Computed values

Formula  Space group  Functional  Remark  Result
Nb$_6$Pd$_7$  R$\bar{3}$m, no. 166  DFT (PBEsol)  -  conventional cell volume (hexagonal axes) 625.0 Å³; number of formula units Z 3; volume per atom 16.02 Å³
La$_2$Pd$_2$Zn  C2/m, no. 12  HSE06 hybrid DFT  -  conventional cell volume (10 atoms) 231.4 Å³
Pt4SiGe3  Pm  DFT (PBE)  -  conventional cell volume 132.0 Å³; number of atoms in the cell 8
CoGeTe$_2$  C2/m, no. 12  MACE-MPA-0 (machine-learned potential)  -  conventional cell volume 174.9 Å³; number of atoms in the cell 8
La$_8$Bi$_2$AsP$_3$Te$_2$  C2/m, no. 12  HSE06 hybrid DFT  -  conventional cell volume 1001 Å³; number of formula units Z 2
Gd$_3$GaO  Pm$\bar{3}$m, no. 221  HSE06 hybrid DFT  not the ground state  conventional cell volume (Z = 1) 109.2 Å³; volume per atom 21.84 Å³
Au$_8$SF$_6$  R$\bar{3}$, no. 148  DFT (PBEsol)  -  conventional cell volume (hexagonal axes, Z = 3) 711.9 Å³
PdFe$_2$  Fmmm, no. 69  DFT (PBE)  -  conventional cell volume (12 atoms) 159.1 Å³
Rb$_2$CrBr$_2$Cl$_2$  Cmce, no. 64  r2SCAN+U  -  conventional cell volume 879.5 Å³; number of formula units Z 4; volume per atom 31.41 Å³
vuorelainenite (MnV$_2$O$_4$)  -  DFT (PBE)  -  conventional cell volume (56 atoms) 609.3 Å³
Ba2MgZnGe2  P-4m2  DFT (PBEsol)  -  conventional cell volume (6 atoms) 158.4 Å³
Ba$_2$HgGa$_2$O$_6$  R$\bar{3}$m, no. 166  DFT (PBEsol)  -  conventional cell volume (hexagonal axes, Z = 3) 557.6 Å³; volume per atom 16.90 Å³
Ba$_2$SrAlO  P4/mmm, no. 123  r2SCAN+rVV10  -  conventional cell volume 152.9 Å³; number of atoms in the cell 5
Cr$_2$NiPt$_5$  I4/mmm, no. 139  DFT (PBEsol)  -  conventional cell volume (Z = 2) 221.9 Å³
LiYSi$_2$O$_6$  C2/c, no. 15  r2SCAN meta-GGA  -  conventional cell volume 460.0 Å³; number of atoms in the cell 40; volume per atom 11.50 Å³
Na2MnSi2O6  Fdd2  PBE+U  -  conventional cell volume (88 atoms) 1219 Å³; volume per atom 13.85 Å³
Ti4GaB2S  P-6m2  r2SCAN meta-GGA  -  conventional cell volume (Z = 1) 112.1 Å³
In4N2PAs  P-42m  PET-MAD-S 1.6 (machine-learned potential)  -  conventional cell volume 165.9 Å³; number of atoms in the cell 8
Co2B  I4/mcm  DFT (PBE)  -  conventional cell volume (Z = 4) 104.2 Å³
GaPSe$_3$Te  P1, no. 1  r2SCAN meta-GGA  -  conventional cell volume 172.8 Å³; number of atoms in the cell 6
BaPt$_5$Ge$_{12}$  C2/m, no. 12  r2SCAN meta-GGA  -  conventional cell volume 1372 Å³; number of formula units Z 4; volume per atom 19.06 Å³
AgCuAl$_2$Te$_4$  I$\bar{4}$2m, no. 121  PET-OMAD-S (machine-learned potential)  -  conventional cell volume 455.4 Å³; number of formula units Z 2
Na2SeO4  Cmcm  DFT (PBEsol)  -  conventional cell volume 391.6 Å³; number of formula units Z 4
ZrTiS4  P-6m2  PBE+D3(BJ)  -  conventional cell volume (6 atoms) 119.7 Å³
ScNi$_4$As$_2$  P4$_2$/mnm, no. 136  r2SCAN meta-GGA  -  conventional cell volume 184.2 Å³; number of atoms in the cell 14
NbW$_2$C$_2$N  Amm2, no. 38  optPBE-vdW  -  conventional cell volume (Z = 2) 129.8 Å³
MnGeBO$_5$  P$\bar{1}$, no. 2  r2SCAN+U  -  conventional cell volume 297.6 Å³; number of formula units Z 4
CuGaSeTe  I2$_1$2$_1$2$_1$, no. 24  DFT-LDA  -  conventional cell volume 372.8 Å³; number of formula units Z 4
Tl$_2$SiSe$_3$  P$\bar{1}$, no. 2  r2SCAN meta-GGA  -  conventional cell volume (Z = 2) 360.5 Å³; volume per atom 30.04 Å³
Ta$_3$Mo$_5$  P4/mmm, no. 123  PET-MAD-S 1.6 (machine-learned potential)  -  conventional cell volume (Z = 1) 132.2 Å³
CsPH  P1, no. 1  DFT (PBEsol)  -  conventional cell volume (Z = 2) 185.1 Å³
Cd$_3$AsCl$_3$  Pm, no. 6  r2SCAN+D4  -  conventional cell volume 207.7 Å³; number of atoms in the cell 7